DFT results

BiN₂STi₄ (P-6m2)
functional: r²SCAN+SOC
electronic DOS in a window of about ±0.4 eV centered on the Fermi energy: 0.499 states/eV per atom

GeSn (Pmna)
functional: r2SCAN
electronic DOS in a window of about ±0.4 eV centered on the Fermi energy: 0.092 states/eV per atom